DFT results

Y4AgAl3 (space group Pmmm); hybrid DFT (HSE06); unit-cell volume: 189.5 Å³; number of formula units Z: 1
Rh$_{6}$Sn$_{5}$B$_{2}$ (space group P$\bar{6}$2m); DFT (r2SCAN); unit-cell volume: 210.7 Å³; number of formula units Z: 1; volume per atom: 16.21 Å³